Simulation summary

GGA-PBEsol gives Be3Cd3SeTe5 [P3m1] a lowest q = 0 optical phonon frequency ν_opt (minus sign if imaginary) of 21.17 cm-1.
HSE12 predicts that AgAlSiSe4 [I-4] has a lowest q = 0 optical phonon frequency ν_opt (minus sign if imaginary) of 51.48 cm-1.
GGA-PBEsol predicts that FrCsPb2F6 [Fm-3m] (biaxially strained by -1.6% in the (111) plane) has a lowest q = 0 optical phonon frequency ν_opt (minus sign if imaginary) of -65.67 cm-1.
PET-OMAD-S (machine-learned potential) gives SrLaRu2Ge2 [P4mm] a lowest q = 0 optical phonon frequency ν_opt (minus sign if imaginary) of 103.1 cm-1.
r²SCAN gives L12 ZrPt3 (biaxially strained by +0.75% in the (001) plane) a lowest q = 0 optical phonon frequency ν_opt (minus sign if imaginary) of 106.9 cm-1.
r²SCAN predicts that Zn4Si [I-42m] (lattice parameters set to Au4Si values) has a lowest q = 0 optical phonon frequency ν_opt (minus sign if imaginary) of -47.09 cm-1.
HISS gives Y2BiO2 [I4/mmm] (uniaxial strain ∥ [100]: +3%) a lowest q = 0 optical phonon frequency ν_opt (minus sign if imaginary) of 56.08 cm-1.
r²SCAN predicts that Mg4ZnCd3Hg4 [P-43m] has a lowest q = 0 optical phonon frequency ν_opt (minus sign if imaginary) of 22.97 cm-1.
GGA-PBEsol gives VCr3B2 [Fmm2] (uniaxial strain ∥ [001]: -0.8%) a lowest q = 0 optical phonon frequency ν_opt (minus sign if imaginary) of -149.8 cm-1.
r²SCAN predicts that AcSBr [P4/nmm] (+2.4% uniaxial strain along [001]) has a lowest q = 0 optical phonon frequency ν_opt (minus sign if imaginary) of 54.44 cm-1, a mean electronic dielectric constant ε∞ of 4.377, an orientationally averaged refractive index in the long-wavelength limit of 2.092 and an optical birefringence (extraordinary minus ordinary) of -0.076.
GGA-PBEsol predicts that SrWO4 [Cmc21] has a lowest q = 0 optical phonon frequency ν_opt (minus sign if imaginary) of -135.3 cm-1.
HSE predicts that ZrMoN [P4/nmm] has a lowest q = 0 optical phonon frequency ν_opt (minus sign if imaginary) of 141.6 cm-1.
GGA-PBEsol predicts that MgZnO2 [P-4m2] (biaxially strained by +2% in the (001) plane) has a lowest q = 0 optical phonon frequency ν_opt (minus sign if imaginary) of 118.1 cm-1, a mean phonon thermal conductivity κph at a temperature of 300 K of 28.61 W m⁻¹ K⁻¹, a lattice thermal conductivity κ⊥ (normal to c) at 300 K of 32.41 W m⁻¹ K⁻¹, a c-axis lattice thermal conductivity at 300 K of 21.02 W m⁻¹ K⁻¹ and an isotopically pure lattice thermal conductivity κ_pure at 300 K, averaged over x, y and z of 30.43 W m⁻¹ K⁻¹.
GGA-PBEsol gives HfPdGe [P63mc] a lowest q = 0 optical phonon frequency ν_opt (minus sign if imaginary) of 90.92 cm-1, a basal-plane ρe-ph at 300 K of 46.03 micro-ohm cm, a ρph(300 K) along c of 96.00 micro-ohm cm, an EPC constant λ of 0.338 and a 300 K electron mean free path of 13.59 nm.
GGA-PBEsol gives inverse Heusler Fe2NiGa a lowest q = 0 optical phonon frequency ν_opt (minus sign if imaginary) of 214.2 cm-1.
PET-OMat-S (machine-learned potential) predicts that Al4B2N4AsP [Cm] has a lowest q = 0 optical phonon frequency ν_opt (minus sign if imaginary) of 149.2 cm-1.
MACE-MPA-0 (machine-learned potential) predicts that Sr2CN2O [R-3m] has a lowest q = 0 optical phonon frequency ν_opt (minus sign if imaginary) of 57.98 cm-1.
r²SCAN gives 2H-YCuO2 [P6_3/mmc] (shear strain of +1.2% between the [11-20] and [1-100] directions) a lowest q = 0 optical phonon frequency ν_opt (minus sign if imaginary) of 38.35 cm-1, a mean electronic dielectric constant ε∞ of 4.638 and an orientationally averaged refractive index in the long-wavelength limit of 2.154.
PET-OMat-S (machine-learned potential) predicts that Ru2Al3 [I4/mmm] ([100] axis strained by +2%, remaining dimensions unchanged) has a lowest q = 0 optical phonon frequency ν_opt (minus sign if imaginary) of 136.1 cm-1.
GGA-PBEsol predicts that wolframite-type MgMoO4 [P2/c] has a lowest q = 0 optical phonon frequency ν_opt (minus sign if imaginary) of 109.7 cm-1.
rVV10 predicts that VZnBr4 [C2/m] (on the lattice of VCdBr4) has a lowest q = 0 optical phonon frequency ν_opt (minus sign if imaginary) of 63.52 cm-1.
r²SCAN gives InGaO3 II (under 3 GPa) a lowest q = 0 optical phonon frequency ν_opt (minus sign if imaginary) of 87.57 cm-1.
r²SCAN predicts that Ga2AlN3 [I-4m2] has a lowest q = 0 optical phonon frequency ν_opt (minus sign if imaginary) of 181.9 cm-1, a mean phonon thermal conductivity κph at a temperature of 300 K of 127.2 W m⁻¹ K⁻¹, a lattice thermal conductivity κ⊥ (normal to c) at 300 K of 146.6 W m⁻¹ K⁻¹ and an isotopically pure lattice thermal conductivity κ_pure at 300 K, averaged over x, y and z of 139.7 W m⁻¹ K⁻¹.
r2SCAN+rVV10 predicts that Ge2S3 [R-3] has a lowest q = 0 optical phonon frequency ν_opt (minus sign if imaginary) of 89.26 cm-1.
GGA-PBEsol predicts that AgZn2InSe4 [I-42m] (biaxially strained by -4.5% in the (001) plane) has a lowest q = 0 optical phonon frequency ν_opt (minus sign if imaginary) of 39.77 cm-1.
rVV10 predicts that InGa3Te3S [P3m1] has a lowest q = 0 optical phonon frequency ν_opt (minus sign if imaginary) of 17.31 cm-1.
HSE predicts that Ba2ZrTiN4 [P4mm] (biaxially strained by +2.4% in the (001) plane) has a lowest q = 0 optical phonon frequency ν_opt (minus sign if imaginary) of 77.07 cm-1.
HSE gives MgHgZnCdTe4 [Cm] (biaxially strained by -3% in the (010) plane) a lowest q = 0 optical phonon frequency ν_opt (minus sign if imaginary) of 25.87 cm-1.
GGA-PBEsol gives BaMgO2 [P4/nmm] a lowest q = 0 optical phonon frequency ν_opt (minus sign if imaginary) of 80.34 cm-1, a mean electronic dielectric constant ε∞ of 4.050, an orientationally averaged refractive index in the long-wavelength limit of 2.013 and an optical birefringence (extraordinary minus ordinary) of 0.068.
GGA-PBEsol predicts that Nb3Ni2 [I4/mmm] (lattice parameters set to Nb3Pd2 values) has a lowest q = 0 optical phonon frequency ν_opt (minus sign if imaginary) of 84.07 cm-1.
LDA predicts that OsO4 [I-42m] (at 6 GPa) has a lowest q = 0 optical phonon frequency ν_opt (minus sign if imaginary) of 178.6 cm-1.
SevenNet-0 (machine-learned potential) gives karelianite (V2O3) (uniaxial strain ∥ [0001]: +0.8%) a lowest q = 0 optical phonon frequency ν_opt (minus sign if imaginary) of 107.1 cm-1.